Simulation summary

When Ru substituting for Os in BaOsO3 (Pm-3m) (1 in 7) is calculated with vdW-DF, the mean density of states in a window of roughly ±0.4 eV centred on E_F is 0.668 states/eV per atom, the DOS spin polarization near E_F is -0.51 %, the cell spin magnetic moment is 4.57 μB and the largest atomic spin magnetic moment is 0.451 μB. When Rb2SrTe4U (P2/m) is calculated with r2SCAN+rVV10, the DOS effective mass m_d* of the conduction band is 3.1 m_e, the conduction band effective density of states N_c at 300 K is 1.3e+20 per cm³, the energy offset of the next same-spin conduction band is 0.27 eV, the ΔE from CBM to opposite-spin CBM is 1.11 eV, the hole effective mass is 1.1 m_e and the hole DOS effective mass is 1.2 m_e. When Bi2Se4Sr (R-3m) is calculated with r2SCAN+rVV10 shifted to the HSE06 gap, the index of refraction at 589 nm for light polarized perpendicular to the c-axis is 4.23 and the refractive index n_c at 589 nm is 3.66. We ran PBEsol on Rb3NaI8 (Cm) and found that its lowest zone-centre optic mode frequency (negative when imaginary) is 18.12 cm-1, its mean clamped-ion dielectric constant is 6.029 and its isotropically averaged refractive index n(λ → ∞) is 2.455. When the (211) surface of ScNi4As2 (P42/mnm) (no spin) is calculated with r2SCAN, the work function is 4.51 eV. When CrIn2S4 (Imma) (at 300 K) is calculated with r2SCAN, the percentage ratio of third-order to harmonic forces under classical thermal sampling is 21, the percentage of the inverse lifetime of heat-carrying phonons due to four-phonon collisions is 7 and the Wigner coherence term as a percentage of total κ_L is 5. When a neutral As vacancy (site 1 of 5) in As5B2Ga2In (Cm) (30-atom cell) is calculated with r2SCAN, the theoretical energy separation between the highest filled and lowest empty states is 0.000 eV. When NiPtSi (P4/nmm) is calculated with r2SCAN, the DOS(E_F) (with SOC) is 0.11 per eV per atom and the cohesive energy with SOC is 5.42 eV/atom. We ran r2SCAN on ScAu2 (I4/mmm) and found that its unscreened plasma energy ħω_pl is 4.6 eV, its ⟨v_F²⟩^(1/2) is 0.67 ×10⁶ m/s, its D(E_F) including both spins is 0.33 per eV per atom, its λ_e-ph is 0.18, its electron-phonon coupling parameter for transport is 0.19 and its λ_tr-weighted median phonon energy is 11 meV. When CsF6V (R-3m) is calculated with r2SCAN, the ab-plane hole mass is 9.0 m_e and the m*_h,∥c is 6.1 m_e. When Chevrel phase InMo6S8 is calculated with r2SCAN, the modulus of rigidity (G) is 20 GPa and the modulus of elasticity is 55 GPa. When chalcopyrite CuGaS2 is calculated with r2SCAN+rVV10, the bulk elastic modulus is 89 GPa. In experiments on it, the bulk modulus is 94 GPa (chalcopyrite). When V3S2Se4 (P3m1) is calculated with r2SCAN, the mean density of states in a window of roughly ±0.2 eV centred on E_F is 0.122 states/eV per atom, the DOS spin polarization near E_F is -17.01 % and the largest atomic spin magnetic moment is 1.030 μB. We ran r2SCAN+rVV10 on Ag2AsBa2P (P-6m2) (at 300 K) and found that its a-axis κ_ph within one 100 nm crystallite is 2.4 W/m·K, its κ_L along b in a single 100 nm grain is 2.4 W/m·K and its single-grain lattice thermal conductivity κ_l (c axis, 100 nm grain) is 2.0 W/m·K. We ran HSE12s on Nb2Ni (P63/mmc) and found that its mean density of states in a window of roughly ±0.2 eV centred on E_F is 0.980 states/eV per atom. When P2PtS6 (C2) is calculated with r2SCAN (remark: signs depend on the cell's orientation), the frequency-doubling coefficient d16 is 71.8 pm/V, the frequency-doubling coefficient d22 is -64.3 pm/V, the frequency-doubling coefficient d23 is 4.79 pm/V and the frequency-doubling coefficient d14 is 0.55 pm/V.